Simulation summary

lithium oxide (Li2O) [Fm-3m], native oxygen interstitial (O_{i}), at the chemical potential limit most favorable to the defect by r²SCAN with HSE06 band edges => formation energy with the Fermi level at midgap 2.50 eV
MgYAu2 [P63/mmc], Ag substituting for Mg, 1 in 8 by HSEsol => mean density of states in a window of roughly ±0.4 eV centred on E_F 0.444 states/eV per atom
MnV2(PO4)3 [C2/c] by r²SCAN+U => average Bader volume of Mn 11.5 Å3, average Bader volume of V 7.2 Å3, average Bader volume of P 2.8 Å3, average Bader volume of O 15.2 Å3
cobalt zinc carbide (Co3ZnC) [Pm-3m], (111) slab, outermost layer a half layer of C, subsurface Co3Zn by r²SCAN => surface relaxation Δz of the outer C atoms (relative to the slab center, outward positive) -0.10 Å